According to CHGNet 0.3.0 (machine-learned potential), Zn3V2O8 (P-1) has a unit cell volume of 171.4 Å³ and a number of formula units Z of 1.
According to DFT (PBEsol), VMo2Co9 (P-3m1) has a unit cell volume (12 atoms) of 130.6 Å³.
According to PET-OMAD-S (machine-learned potential), Hf2N2O (Cc) has a unit cell volume of 245.6 Å³, a number of formula units Z of 4 and a volume per atom of 12.28 Å³.
At the HSE06 hybrid DFT level, SnSi2O6 (C222) shows a unit cell volume (18 atoms) of 290.8 Å³.
At the DFT (PBEsol) level, NiAg7 (Fm-3m) shows a unit cell volume (Z = 4) of 507.6 Å³.
At the r2SCAN meta-GGA level, SrHg2Al2 (I4/mmm) shows a unit cell volume of 233.8 Å³ and a number of formula units Z of 2.
According to r2SCAN meta-GGA, Lu2Ir3Si5 (Ibam) has a unit cell volume of 645.2 Å³ and a number of atoms in the cell of 40.
According to r2SCAN meta-GGA, TiSi2N4 (Pnma) has a unit cell volume of 317.8 Å³ and a number of formula units Z of 4.
At the HSE06 hybrid DFT level, ordered Ga0.75Al1.25O3 (C2/c) shows a unit cell volume (80 atoms) of 766.4 Å³.
At the PET-OMAD-S (machine-learned potential) level, LiIn3As2Se2 (P-4m2) shows a unit cell volume (Z = 1) of 216.4 Å³.
According to SevenNet-l3i5 (machine-learned potential), Sc4IrCo3 (P4/mmm) has a unit cell volume of 125.3 Å³ and a number of atoms in the cell of 8.
According to DFT (PBEsol), CdZn5S4Se2 (P3m1) has a unit cell volume (12 atoms) of 253.2 Å³.
According to SevenNet-0 (machine-learned potential), S (P3121) (remark: doubtful: it relaxed to a cell whose proportions differ from the given one's by over 8%) has a unit cell volume (3 atoms) of 94.07 Å³.
According to r2SCAN+rVV10, HoErTaB6 (P6mm) has a unit cell volume (9 atoms) of 95.40 Å³.
At the r2SCAN+D3 level, WCl4 (C2/m) shows a unit cell volume (20 atoms) of 465.4 Å³.
At the DFT (PBEsol) level, Rb2PoCl6 (I4/m) shows a unit cell volume of 554.3 Å³ and a number of formula units Z of 2.
According to DFT (PBEsol), Ag (Im-3m) has a unit cell volume (2 atoms) of 33.51 Å³ and a volume per atom of 16.76 Å³.
According to r2SCAN meta-GGA, Ga7MoSi8O28 (P1) has a unit cell volume (Z = 1) of 479.6 Å³.
At the r2SCAN meta-GGA level, NaAsSeS (Cc) shows a unit cell volume of 393.1 Å³ and a number of formula units Z of 4.
According to r2SCAN meta-GGA, CaCo3Rh3As4 (P-6m2) has a unit cell volume (Z = 1) of 160.2 Å³.
At the DFT (PBE) level, BaMgAu (Pnma) shows a unit cell volume (12 atoms) of 359.2 Å³.
At the PET-OMat-S+D3(BJ) (machine-learned potential) level, In3AlP2N2 (Amm2) shows a unit cell volume (16 atoms) of 299.6 Å³ and a volume per atom of 18.72 Å³.
According to r2SCAN+rVV10, C13H16O2 (P21) has a unit cell volume of 505.9 Å³, a number of formula units Z of 2 and a volume per atom of 8.160 Å³.
At the r2SCAN meta-GGA level, UNi (Fd-3m) shows a unit cell volume of 249.9 Å³, a number of atoms in the cell of 16 and a volume per atom of 15.62 Å³.
According to PET-OMat-S (machine-learned potential), Na2ZnSnCl6 (R3) has a unit cell volume (hexagonal axes, Z = 3) of 779.7 Å³ and a volume per atom of 25.99 Å³.
At the r2SCAN meta-GGA level, RuCoSi4 (P4/mmm) shows a unit cell volume (Z = 1) of 81.60 Å³ and a volume per atom of 13.60 Å³.
At the EAM (force field) level, AgCo (P-6m2) shows a unit cell volume (Z = 1) of 28.56 Å³.
At the DFT (PBE) level, Dy2Co12P7 (P-6) shows a unit cell volume of 251.4 Å³ and a number of formula units Z of 1.
At the EAM (force field) level, WCo3PtNi3 (P-4m2) shows a unit cell volume (8 atoms) of 94.53 Å³.
At the DFT (PBEsol) level, Na2MoO2Te2 (C2/c) shows a unit cell volume of 748.4 Å³ and a number of formula units Z of 4.
At the r2SCAN+rVV10 level, Y3MgONSe3 (P21/m) shows a unit cell volume of 364.1 Å³ and a number of formula units Z of 2.
According to r2SCAN+rVV10, LiEr3In4 (P4/mmm) has a unit cell volume (8 atoms) of 186.6 Å³.